* HfNb2Se5Te [Cm]: HSE06 calculated electronic band gap 0.00 eV
* SrLa$_2$Cu$_2$ZnTe$_3$Se$_3$ [Cm]: r²SCAN+rVV10 magnetic moment 0.00 μB/atom
* Ti$_2$CoAl$_3$ [P6$_3$/mmc]: r2SCAN J$_s$ 0.36 T, P(E$_F$) 8 %
* CaRuPdSi$_2$ [I$\bar{4}$m2]: r2SCAN magnitude of C$_Q$(Ru) 26.2 MHz, highest Ru NQR frequency 7.87 MHz, principal component of the electric field gradient at the palladium site 3.64 ×10²¹ V/m², EFG asymmetry (Pd) 0.00, magnitude of C$_Q$(Pd) 58.1 MHz, highest Pd NQR frequency 17.4 MHz
* Ta6AlGe [Pm-3]: MACE-MPA-0 (machine-learned potential) shear modulus (VRH average) 84.24 GPa, polycrystalline Young's modulus (Hill) 219.1 GPa, elastic stiffness c11 321.3 GPa, elastic stiffness c12 114.2 GPa, elastic stiffness c44 73.35 GPa, Poisson's ratio (Hill) 0.301
* VMoP$_2$ [Imm2]: LDA+SOC density of states within about 0.2 eV of the Fermi energy 0.549 states/eV per atom, average electron speed at the Fermi level 3.572 10⁵ m/s
* TiNi$_4$In$_3$ [I4/mmm]: MACE-MPA-0 (machine-learned potential) shear modulus (VRH average) 39.96 GPa, polycrystalline Young's modulus (Hill) 108.3 GPa, elastic stiffness c11 203.7 GPa, elastic stiffness c12 59.93 GPa, elastic stiffness c13 109.3 GPa, elastic stiffness c33 153.9 GPa
* La4AlGe3 [Pmm2]: r2SCAN average La Bader charge 1.22 e, average Al Bader charge -0.35 e, average Ge Bader charge -1.51 e